Calculated properties

K3NaU2S6 [C2/m, no. 12] by r2SCAN+rVV10 -> magnetic moment at the U site 1.94 μB
Mg3Zr12Ti [P4/mmm, no. 123] by DFT-r2SCAN -> worst-axis resistivity scaling figure of merit ρ0 × λ 29.1 ×10⁻¹⁶ Ω m²
antimony pentaselenide [Fdd2, no. 43] by derived from diffusion Monte Carlo on cohesion (with LDA's fixed nodes) and from the RPA on formation and cohesion (on r2SCAN's orbitals) -> cohesive-energy deficit in the random-phase approximation (RPA) 0.06 eV/atom
Pd12Cu6Bi [R-3, no. 148] by DFT-r2SCAN -> heat of formation -0.10 eV/atom
PbTi2HfO6 [Fm-3m, no. 225], at p = 8 GPa by rMS-RPBEl (remark: doubtful) -> total magnetic moment per atom 0.16 μB/atom
C4H6N11NaO2 [C2/c, no. 15] by r2SCAN+rVV10 shifted to the HSE06 gap -> RI (long-wavelength limit) 1.73, high-frequency dielectric constant 2.98, RI at 589 nm 1.77, birefringence Δn at long wavelengths 0.471, Δn at 589 nm 0.525, Abbe's number 24
KTaAs2 [I-42d, no. 122] by DFT-r2SCAN -> lowest optical-branch frequency at the BZ center (negative for an imaginary mode) 23.76 cm^-1
K2AgAs [Cmcm] by DFT-HSE06 -> calculated direct gap Eg^dir 1.97 eV, calculated band-gap energy (incl. SOC) 1.81 eV
KLiPdCl6 [P312, no. 149] by PET-OMat-S (machine-learned potential) -> arithmetic mean of the Voigt and Reuss shear moduli 6.62 GPa, Hill-averaged Young's modulus 17.16 GPa, elastic stiffness constant C11 26.75 GPa, elastic stiffness constant C12 10.31 GPa, elastic stiffness constant C13 8.80 GPa, elastic stiffness constant C33 18.85 GPa
RuTaO5 [P-1, no. 2] by r2SCAN+rVV10 -> heat of formation -2.04 eV/atom
LaTiNiAs2 [I-4m2] by DFT-PBEsol (remark: without LO-TO splitting) -> highest optical phonon frequency at Γ 319 cm^-1
Ta5C4N [R-3m, no. 166] by DFT-PBEsol (remark: without LO-TO splitting) -> highest optical phonon frequency at Γ 687 cm^-1
InTeS [P21/c], electrons by r2SCAN + spin-orbit coupling (remark: The undoped crystal's own electrons and holes change the coefficient by 10 μV/K or more up to 10¹⁹ per cm³ at 300 K, up to 10²⁰ at 600 K and up to 10²⁰ at 900 K, and the second set's often at heavier doping and lower temperature too. Those values, of which some even have their sign reversed, hang on the gap, and on giving electrons and holes the same relaxation time. r2SCAN usually makes a gap too narrow. HSE06 gives these bands a gap of 0.46 eV) -> (PF/τ)_max (300 K, abs(S) ≥ 100 μV/K) 4.1 ×10¹⁰ W/(m K² s), (PF/τ)_max (900 K, abs(S) ≥ 100 μV/K) 21 ×10¹⁰ W/(m K² s)
AgIn2NiBiSb [C2, no. 5], at p = 8 GPa by GAM -> volume per atom 20.6 Å^3/atom
Ba5Ga2Sn5 [C2/m] by DFT-r2SCAN -> volume per atom 36.2 Å^3/atom
Zn2SnS4 [I-42m] by DFT-HSE06 -> calculated direct gap Eg^dir 2.89 eV, calculated band-gap energy (incl. SOC) 2.88 eV, theoretical density 3.90 g cm⁻³, E_compound − E_competing phases 36 meV per atom
amorphous Sn60In26Ga14 oxide by r2SCAN+rVV10 (remark: a learned potential made the glass; this method failed its lab check; its conductivities tend to be low) -> thermal conductivity (Allen-Feldman, 100 K) 0.445 W m⁻¹ K⁻¹, thermal conductivity (Allen-Feldman, 150 K) 0.592 W m⁻¹ K⁻¹, thermal conductivity (Allen-Feldman, 200 K) 0.695 W m⁻¹ K⁻¹, thermal conductivity (Allen-Feldman, 250 K) 0.768 W m⁻¹ K⁻¹, thermal conductivity (Allen-Feldman, 400 K) 0.883 W m⁻¹ K⁻¹, thermal conductivity (Allen-Feldman, 500 K) 0.918 W m⁻¹ K⁻¹
Cu2GeTeSe2 [Cmc21] by HSEsol -> calculated VBM–CBM gap 0.70 eV
MgRh4Zn7 [P-1] by DFT-r2SCAN -> average Bader charge of Mg 1.57 e, average Bader charge of Rh -0.75 e, average Bader charge of Zn 0.20 e
AgScO2(0001) (R-3m)/Si(111) (Fd-3m) interface, fit 3 by r2SCAN+rVV10 with HSE06 band edges -> VBO (AgScO2 relative to Si) -0.471 eV, CBO (AgScO2 relative to Si) 1.93 eV
ordered CdS0.25Se0.75 [C2/m, no. 12] by DFT-HSE06 -> calculated direct band gap 0.523 eV
PbBi2S4 [Pnma] by DFT-r2SCAN -> isotropic shear modulus 19.4 GPa, E (polycrystalline average) 48.9 GPa, aggregate Poisson's ratio 0.259, elastic stiffness constant C11 42.6 GPa, elastic stiffness constant C12 20.2 GPa, elastic stiffness constant C13 5.2 GPa
La3MgN [Cmmm, no. 65] by r2SCAN+rVV10 -> shortest La–N bond length 2.54 Å, smallest magnesium–magnesium separation d_min 3.37 Å
dhcp cobalt by DFT-r2SCAN -> μ0M 1.94 T, degree of spin polarisation at the Fermi energy -59 %; vs expt.: Co (hcp, P63/mmc): saturation magnetisation = 1.79 T (293 K)